Task: estimate the r2SCAN+rVV10 result for C<sub>14</sub>H<sub>13</sub>N<sub>2</sub>O<sub>6</sub>V in P-1, triclinic.
Answer: avg. Bader vol. (N) 12.7 Å3, avg. Bader vol. (H) 6.4 Å3, avg. Bader vol. (V) 6.9 Å3, avg. Bader vol. (C) 9.5 Å3 and avg. Bader vol. (O) 14.7 Å3

Q: What does r2SCAN+rVV10 give for Sb<sub>3</sub>Te<sub>2</sub>S<sub>8</sub> in C2/m, monoclinic?
A: The avg. Bader vol. (Sb) is 20.9 Å3, the avg. Bader vol. (Te) is 22.8 Å3 and the avg. Bader vol. (S) is 29.5 Å3.

Task: estimate the r2SCAN result for GaRhO<sub>4</sub> in P2<sub>1</sub>/c, monoclinic.
Answer: avg. Bader vol. (Ga) 6.9 Å3, avg. Bader vol. (Rh) 10.2 Å3 and avg. Bader vol. (O) 11.1 Å3

Q: What does r2SCAN+rVV10 give for Cs3CaNp3S8 in R-3m?
A: The avg. Bader vol. (Cs) is 37.3 Å3, the avg. Bader vol. (Ca) is 13.4 Å3, the avg. Bader vol. (Np) is 19.9 Å3 and the avg. Bader vol. (S) is 33.1 Å3.

Q: What does r2SCAN give for Ti<sub>8</sub>MoGa<sub>2</sub> in Immm, orthorhombic?
A: The avg. Bader vol. (Ti) is 13.6 Å3, the avg. Bader vol. (Mo) is 27.0 Å3 and the avg. Bader vol. (Ga) is 24.6 Å3.

Q: What does r2SCAN+rVV10 give for LiPb<sub>2</sub>YTe<sub>4</sub> in P2/m, monoclinic?
A: The avg. Bader vol. (Li) is 4.4 Å3, the avg. Bader vol. (Pb) is 26.9 Å3, the avg. Bader vol. (Y) is 16.8 Å3 and the avg. Bader vol. (Te) is 44.1 Å3.

Q: What does r2SCAN give for LaAu<sub>2</sub>Zn<sub>4</sub> in Cmmm, orthorhombic?
A: The avg. Bader vol. (La) is 22.6 Å3, the avg. Bader vol. (Au) is 24.9 Å3 and the avg. Bader vol. (Zn) is 15.0 Å3.

Q: What does r2SCAN give for BaCN<sub>2</sub> in R-3m, rhombohedral?
A: The avg. Bader vol. (Ba) is 27.4 Å3, the avg. Bader vol. (C) is 8.8 Å3 and the avg. Bader vol. (N) is 21.8 Å3.

Q: What does r2SCAN give for Ni<sub>5</sub>ZnGa<sub>4</sub> in P4/mmm, tetragonal?
A: The avg. Bader vol. (Ni) is 12.0 Å3, the avg. Bader vol. (Zn) is 11.4 Å3 and the avg. Bader vol. (Ga) is 11.7 Å3.

Q: What does r2SCAN give for ZrMnNiSi<sub>2</sub> in I-4m2, tetragonal?
A: The avg. Bader vol. (Zr) is 14.1 Å3, the avg. Bader vol. (Mn) is 11.9 Å3, the avg. Bader vol. (Ni) is 13.3 Å3 and the avg. Bader vol. (Si) is 16.0 Å3.

Q: What does r2SCAN give for Y<sub>2</sub>Rh<sub>5</sub>Sb<sub>3</sub> in Cmc2<sub>1</sub>, orthorhombic?
A: The avg. Bader vol. (Y) is 14.8 Å3, the avg. Bader vol. (Rh) is 20.0 Å3 and the avg. Bader vol. (Sb) is 20.6 Å3.

Task: estimate the r2SCAN result for Ca<sub>2</sub>Pd<sub>6</sub>Bi in C2/m, monoclinic.
Answer: avg. Bader vol. (Ca) 13.8 Å3, avg. Bader vol. (Pd) 20.9 Å3 and avg. Bader vol. (Bi) 23.9 Å3

Q: What does r2SCAN give for ZrSiP2 in Pm?
A: The avg. Bader vol. (Zr) is 13.1 Å3, the avg. Bader vol. (Si) is 11.5 Å3 and the avg. Bader vol. (P) is 21.7 Å3.

Q: What does r2SCAN give for La<sub>2</sub>Ce<sub>3</sub>YN<sub>6</sub> in C2/m, monoclinic?
A: The avg. Bader vol. (La) is 19.7 Å3, the avg. Bader vol. (Ce) is 18.0 Å3, the avg. Bader vol. (Y) is 14.0 Å3 and the avg. Bader vol. (N) is 15.6 Å3.

Q: What does r2SCAN give for Ta<sub>2</sub>VIr in Fm-3m, cubic?
A: The avg. Bader vol. (Ta) is 14.4 Å3, the avg. Bader vol. (V) is 11.8 Å3 and the avg. Bader vol. (Ir) is 22.0 Å3.

Q: What does r2SCAN give for Ca2Ir2Ge2B in C2/m?
A: The avg. Bader vol. (Ca) is 13.6 Å3, the avg. Bader vol. (Ir) is 25.5 Å3, the avg. Bader vol. (Ge) is 20.7 Å3 and the avg. Bader vol. (B) is 10.6 Å3.

Q: What does r2SCAN give for Ag<sub>3</sub>HfBr<sub>2</sub>F<sub>6</sub> in C2/m, monoclinic?
A: The avg. Bader vol. (Ag) is 19.2 Å3, the avg. Bader vol. (Hf) is 9.8 Å3, the avg. Bader vol. (Br) is 30.3 Å3 and the avg. Bader vol. (F) is 15.3 Å3.

Task: estimate the r2SCAN+U result for Ba<sub>2</sub>YMoO<sub>6</sub> in P2<sub>1</sub>/c, monoclinic.
Answer: avg. Bader vol. (Ba) 22.8 Å3, avg. Bader vol. (Y) 11.8 Å3, avg. Bader vol. (Mo) 9.1 Å3 and avg. Bader vol. (O) 13.7 Å3

Task: estimate the r2SCAN+U result for ZnFeO<sub>3</sub> in P-1, triclinic.
Answer: avg. Bader vol. (Zn) 8.8 Å3, avg. Bader vol. (Fe) 7.0 Å3 and avg. Bader vol. (O) 11.5 Å3

Q: What does r2SCAN give for CoNiIr<sub>2</sub> in C2/m, monoclinic?
A: The avg. Bader vol. (Co) is 10.1 Å3, the avg. Bader vol. (Ni) is 10.4 Å3 and the avg. Bader vol. (Ir) is 15.3 Å3.

Task: estimate the r2SCAN result for ordered Hf<sub>0.5</sub>Zr<sub>0.5</sub>IrAs in Pm, monoclinic.
Answer: avg. Bader vol. (Hf) 13.7 Å3, avg. Bader vol. (Zr) 13.8 Å3, avg. Bader vol. (Ir) 22.8 Å3 and avg. Bader vol. (As) 20.5 Å3

Q: What does r2SCAN give for Zr<sub>5</sub>Mn in Cmmm, orthorhombic?
A: The avg. Bader vol. (Zr) is 20.8 Å3 and the avg. Bader vol. (Mn) is 22.1 Å3.

Q: What does r2SCAN+rVV10 give for Cs<sub>3</sub>HoEr<sub>2</sub>S<sub>6</sub> in C2/m, monoclinic?
A: The avg. Bader vol. (Cs) is 34.4 Å3, the avg. Bader vol. (Ho) is 15.4 Å3, the avg. Bader vol. (Er) is 15.0 Å3 and the avg. Bader vol. (S) is 31.3 Å3.

Q: What does r2SCAN give for monoclinic LuP5O14 in No. 15?
A: The avg. Bader vol. (Lu) is 11.4 Å3, the avg. Bader vol. (P) is 2.9 Å3 and the avg. Bader vol. (O) is 16.0 Å3.

Q: What does r2SCAN give for Cu<sub>4</sub>ZnAl<sub>3</sub> in Pmma, orthorhombic?
A: The avg. Bader vol. (Cu) is 15.8 Å3, the avg. Bader vol. (Zn) is 13.2 Å3 and the avg. Bader vol. (Al) is 8.7 Å3.

Q: What does r2SCAN give for LaMnAs<sub>2</sub> in P4/nmm, tetragonal?
A: The avg. Bader vol. (La) is 21.9 Å3, the avg. Bader vol. (Mn) is 13.9 Å3 and the avg. Bader vol. (As) is 26.2 Å3.

Q: What does r2SCAN+U give for Fr<sub>6</sub>NiSi<sub>2</sub>O<sub>8</sub> in P-1, triclinic?
A: The avg. Bader vol. (Fr) is 38.0 Å3, the avg. Bader vol. (Ni) is 11.7 Å3, the avg. Bader vol. (Si) is 3.0 Å3 and the avg. Bader vol. (O) is 17.8 Å3.

Q: What does r2SCAN give for SrPdAg<sub>4</sub> in P-6m2, hexagonal?
A: The avg. Bader vol. (Sr) is 19.7 Å3, the avg. Bader vol. (Pd) is 21.4 Å3 and the avg. Bader vol. (Ag) is 21.0 Å3.

Task: estimate the r2SCAN result for CsTl<sub>2</sub>AlF<sub>6</sub> in R-3m, rhombohedral.
Answer: avg. Bader vol. (Cs) 36.6 Å3, avg. Bader vol. (Tl) 29.5 Å3, avg. Bader vol. (Al) 3.0 Å3 and avg. Bader vol. (F) 14.6 Å3

Q: What does r2SCAN+rVV10 give for SrAg<sub>2</sub>Sb<sub>2</sub> in I4/mmm, tetragonal?
A: The avg. Bader vol. (Sr) is 21.0 Å3, the avg. Bader vol. (Ag) is 22.4 Å3 and the avg. Bader vol. (Sb) is 32.3 Å3.

Task: estimate the r2SCAN result for HfNi<sub>4</sub>Si<sub>2</sub> in P4<sub>2</sub>/mnm, tetragonal.
Answer: avg. Bader vol. (Hf) 13.1 Å3, avg. Bader vol. (Ni) 11.9 Å3 and avg. Bader vol. (Si) 12.9 Å3

Task: estimate the r2SCAN+rVV10 result for Hg(NO3)(OH) in P21/c.
Answer: avg. Bader vol. (Hg) 19.2 Å3, avg. Bader vol. (N) 5.4 Å3, avg. Bader vol. (H) 1.5 Å3 and avg. Bader vol. (O) 13.7 Å3